Calculated properties

La3GaSe6 in Cmc21
functional: Boltzmann equation in r²SCAN+rVV10
ratio of coherence conductivity κ_c to total lattice thermal conductivity κ_L at 300 K (BTE with the r2SCAN functional): 7.67 %
lattice thermal conductivity anisotropy κ_max/κ_min at 300 K (dispersion-corrected r2SCAN): 1.26
lattice thermal conductivity along the least conductive direction at 300 K (dispersion-corrected r2SCAN): 1.86 W/m-K
mean relative phonon linewidth at 300 K (dispersion-corrected r2SCAN): 1.3 %
r2SCAN BTE lattice thermal conductivity at 300 K, averaged over x, y and z: 2.14 W/m-K

Cd₄BeTe₅ in I4̄
functional: Boltzmann equation in r²SCAN
ratio of coherence conductivity κ_c to total lattice thermal conductivity κ_L at 300 K (BTE with the r2SCAN functional): 2.24 %
anisotropy factor κ_lat(max)/κ_lat(min) at T = 300 K from the BTE with the r2SCAN meta-GGA: 1.16
lattice contribution to the thermal conductivity along the least conducting axis at 300 K, calculated by solving the BTE with the r²SCAN functional: 3.48 W/m-K
average phonon linewidth-to-frequency ratio at 300 K from the Boltzmann transport equation with r2SCAN: 1.33 %
r2SCAN BTE lattice thermal conductivity at 300 K, averaged over x, y and z: 3.86 W/m-K
direction-averaged κ_L (r2SCAN, 300 K, 20 nm grains): 0.846 W/m-K

MgPo in P6₃mc
functional: Boltzmann equation in r²SCAN+rVV10
ratio of coherence conductivity κ_c to total lattice thermal conductivity κ_L at 300 K (BTE with the r2SCAN functional): 0.82 %
anisotropy factor κ_lat(max)/κ_lat(min) at T = 300 K from the BTE with the r2SCAN meta-GGA: 1.19
lattice contribution to the thermal conductivity along the least conducting axis at 300 K, calculated by solving the BTE with the r²SCAN functional: 5.32 W/m-K
average phonon linewidth-to-frequency ratio at 300 K from the Boltzmann transport equation with r2SCAN: 2.33 %
r2SCAN BTE lattice thermal conductivity at 300 K, averaged over x, y and z: 5.65 W/m-K

Ag2InAlO4 in P-3m1
functional: Boltzmann equation in r²SCAN
ratio of coherence conductivity κ_c to total lattice thermal conductivity κ_L at 300 K (BTE with the r2SCAN functional): 1.00 %
anisotropy factor κ_lat(max)/κ_lat(min) at T = 300 K from the BTE with the r2SCAN meta-GGA: 1.28
lattice contribution to the thermal conductivity along the least conducting axis at 300 K, calculated by solving the BTE with the r²SCAN functional: 14.15 W/m-K
average phonon linewidth-to-frequency ratio at 300 K from the Boltzmann transport equation with r2SCAN: 1.90 %
lattice thermal conductivity (κ_xx + κ_yy + κ_zz)/3 at 300 K in r2SCAN: 15.5 W/m-K